Simulation summary

Formula & Symmetry & Functional & Remark & Result \\
\hline
Pb$_3$SiGe$_4$ & No. 160 & HSE06 hybrid DFT & - & volume of the conventional unit cell (hexagonal axes) 673.3 Å³; number of atoms in the cell 24; volume per atom 28.06 Å³ \\
BaSrMgZn & P4mm & r2SCAN meta-GGA & - & conventional cell volume (4 atoms) 140.2 Å³ \\
Sc4Ga2O9 & Cmc21 & HSE06 hybrid DFT & - & unit-cell volume (60 atoms) 674.4 Å³ \\
AuPd$_4$ & No. 139 & HSE06 hybrid DFT & doubtful: it relaxed to a cell whose proportions differ from the given one's by over 8% & cell volume V (Z = 2) 154.5 Å³; volume per atom 15.45 Å³ \\
H2FeO2 & P-3m1 & rev-vdW-DF2 & - & unit cell volume (Z = 1) 40.11 Å³ \\
Ir2Ni6GeSi3 & Pm & DFT (PBEsol) & - & unit-cell volume 139.8 Å³; number of formula units Z 1; volume per atom 11.65 Å³ \\
MnHf$_3$CN$_3$ & No. 221 & r2SCAN meta-GGA & - & volume of the unit cell (8 atoms) 92.64 Å³ \\
RhSn$_2$ & No. 225 & DFT-LDA & - & unit cell volume 246.2 Å³; number of atoms in the cell 12 \\
NiAl7 & I4/mmm & DFT (PBEsol) & - & unit cell volume 239.4 Å³; number of atoms in the cell 16 \\
CsSr$_2$ReO$_6$ & No. 4 & r2SCAN meta-GGA & - & unit cell volume 313.6 Å³; number of atoms in the cell 20 \\
LuBrI2 & P21/m & PET-OMat-S+D3(BJ) (machine-learned potential) & - & volume of the conventional unit cell (8 atoms) 285.2 Å³ \\
BaH2 & Pnma & SevenNet-l3i5+D3(BJ) (machine-learned potential) & - & volume of the unit cell (12 atoms) 216.9 Å³ \\
PdAg$_6$ & No. 166 & DFT (PBEsol) & - & unit-cell volume (hexagonal axes, 21 atoms) 344.1 Å³ \\
LaCoIr & No. 74 & mBEEF & - & conventional cell volume (12 atoms) 202.2 Å³ \\
CuAu-ordered Ga$_2$PAs & - & r2SCAN meta-GGA & - & unit cell volume 85.99 Å³; number of atoms in the cell 4 \\
Ba$_2$Al$_2$Se$_5$ & No. 61 & r2SCAN meta-GGA & - & volume of the conventional unit cell 2253 Å³; number of formula units Z 8 \\